Computed values

amorphous 34.7TiO2-15.6Nb2O5-27.7ZrO2-22SiO2 (mol%) by r²SCAN+rVV10 (remark: a learned potential made the glass) => vibrational entropy (300 K) 2.10 k_B per atom, energy of zero-point motion 78.0 meV/atom
amorphous 39.9Al2O3-32.2SiO2-28MgO (mol%) by r²SCAN+rVV10 (remark: a learned potential made the glass) => vibrational entropy (300 K) 1.67 k_B per atom, energy of zero-point motion 91.8 meV/atom